First-principles data

At the r²SCAN level, HfBeBi [R-3m] shows a net magnetic moment of 0.00 μB per formula unit.
According to PBEsol, TiNbMoB<sub>6</sub> [P-6m2] has a magnetic moment of 0.00 μB/formula unit.
According to r²SCAN, NH4Cu2Mg2Cl7 [Pc] has a total magnetic moment of 0.00 μB/formula unit.
According to PBEsol+SOC, ZnCrO<sub>3</sub> [R-3] (remark: another spin order may be lower) has a total spin moment of 2.00 μB/formula unit.
According to AM05, Co<sub>2</sub>NiAl<sub>2</sub> [R3m] (remark: another spin order may be lower) has a magnetic moment of 1.99 μB/formula unit.
According to r2SCAN+rVV10, FeClF<sub>2</sub> [P42<sub>1</sub>2] has a net moment per formula unit of 0.00 μB.
At the HSE06 level, GeSi<sub>11</sub>As [Cm] shows a total spin moment per formula unit of 0.00 μB.
According to r²SCAN, MgZnGaSbN4 [Pc] has a net moment of 0.00 μB/formula unit.
At the LAK level, CsRb<sub>2</sub>RhO<sub>4</sub> [I-4m2] (remark: another spin order may be lower) shows a total spin moment per formula unit of 1.99 μB.
According to HSE06, Cs<sub>3</sub>AuC<sub>4</sub> [I4/mmm] has a magnetic moment per formula unit of 0.00 μB.
At the r2SCAN+rVV10 level, CdSnF<sub>6</sub> [R-3] shows a total magnetic moment per formula unit of 0.00 μB.
At the PBE level, CaNi<sub>3</sub>Si<sub>7</sub> [R-3c] shows a net magnetisation of 0.00 μB per formula unit.
At the PBE level, DyMg<sub>7</sub> [R-3m] (remark: 4f moments left out) shows a net moment per formula unit of 0.00 μB.
According to r²SCAN, Sr4CoCuAg2N2 [I4/mmm] (remark: another spin order may be lower) has a net magnetic moment of 1.45 μB per formula unit.
At the r²SCAN level, V<sub>2</sub>NiCu [Cmme] shows a total spin moment per formula unit of 0.00 μB.
At the PBEsol level, Ba<sub>2</sub>TiMnO<sub>6</sub> [Fm-3m] (remark: not the ground state) shows a total spin moment of 3.0 μB per formula unit.